Calculated properties

Compound & Space group & Method & Tuned fraction of short-range exact exchange [%] & Second central moment of the Wannier function used in the tuning procedure [Å²] \\
\hline
AlGeTe & R$\bar{3}$m & an optimally tuned hybrid (PBE-based) & 25.2 & 2.35 \\